Simulation summary

When CeZr$_2$N$_4$ (R-3m) is calculated with r2SCAN meta-GGA, the cell volume (hexagonal axes) is 277.6 Å³, the number of formula units Z is 3 and the volume per atom is 13.22 Å³.
When SnW$_2$Se$_6$ (C2/m) is calculated with r²SCAN+rVV10, the cell volume (Z = 2) is 417.1 Å³ and the volume per atom is 23.17 Å³.
When AuNbSbTe$_4$ (Pnma) is calculated with r²SCAN+rVV10, the cell volume (28 atoms) is 801.1 Å³ and the volume per atom is 28.61 Å³.
When ordered Hg$_{0.25}$Cd$_{0.75}$Te (Amm2) is calculated with GGA-PBEsol, the cell volume (16 atoms) is 549.0 Å³.
When Ni$_4$Pd$_{13}$Sn$_3$ (Pmm2) is calculated with r2SCAN meta-GGA, the cell volume is 294.6 Å³ and the number of formula units Z is 1.
When HfNb$_2$Te$_6$ (C2/m) is calculated with rVV10, the cell volume is 513.7 Å³ and the number of atoms in the cell is 18.
We ran r²SCAN+rVV10 on AlHTe (P3m1) and found that its cell volume is 186.6 Å³ and its number of atoms in the cell is 9.
We ran r2SCAN meta-GGA on SbAlNP (R3m) and found that its cell volume (hexagonal axes, 12 atoms) is 220.7 Å³.
We ran r2SCAN meta-GGA on Lu3ScPb2Te2 (P4/mmm) and found that its cell volume is 223.0 Å³, its number of formula units Z is 1 and its volume per atom is 27.88 Å³.
We ran HISS on ScOF (R-3m) and found that its cell volume (hexagonal axes, Z = 6) is 193.3 Å³ and its volume per atom is 10.74 Å³.
We ran r²SCAN+rVV10 on La6FeAs2 (P-62m) and found that its cell volume is 249.5 Å³, its number of atoms in the cell is 9 and its volume per atom is 27.72 Å³.
We ran GGA-PBEsol on Sc$_6$In$_2$CN (Fm-3m) and found that its cell volume is 714.0 Å³, its number of atoms in the cell is 40 and its volume per atom is 17.85 Å³.
When WIrCoCu (F-43m) is calculated with SevenNet-l3i5 (machine-learned potential), the cell volume (16 atoms) is 216.7 Å³ and the volume per atom is 13.54 Å³.
When CrV$_2$O$_6$ (Pc) is calculated with r²SCAN+U, the cell volume is 178.9 Å³ and the number of atoms in the cell is 18.
We ran r2SCAN meta-GGA on MgGa2SnN4 (I-42m) and found that its cell volume (16 atoms) is 201.1 Å³.
When cubic Hf$_3$N$_4$ is calculated with r2SCAN meta-GGA, the cell volume is 301.8 Å³ and the number of atoms in the cell is 28.
When In$_4$AlP$_3$Sb$_2$ (R3m) is calculated with PET-OMat-S (machine-learned potential), the cell volume (hexagonal axes) is 869.4 Å³ and the number of atoms in the cell is 30.
When V$_2$MoRu (Fm-3m) is calculated with GGA-PBEsol, the cell volume is 216.2 Å³ and the number of atoms in the cell is 16.
We ran DFT-LDA on BeGa$_2$O$_4$ (P2$_1$/m) and found that its cell volume is 154.3 Å³ and its number of formula units Z is 2.
We ran MACE-MPA-0 (machine-learned potential) on HfTiGe$_2$Si$_2$ (C2) and found that its cell volume is 192.0 Å³ and its number of formula units Z is 2.
When Ni$_6$ZnPb (P-6m2) is calculated with MACE-MPA-0 (machine-learned potential), the cell volume (Z = 1) is 101.5 Å³.
When Ag$_2$Ga$_2$SeS$_3$ (C2) is calculated with r2SCAN meta-GGA, the cell volume (16 atoms) is 356.6 Å³.
When Cu$_8$Cr$_4$Ge$_7$O$_{24}$ (P-3m1) is calculated with r²SCAN+U, the cell volume (43 atoms) is 445.1 Å³.
We ran r2SCAN meta-GGA on Bi$_{12}$RuO$_{20}$ (I23) and found that its cell volume (66 atoms) is 1072 Å³ and its volume per atom is 16.24 Å³.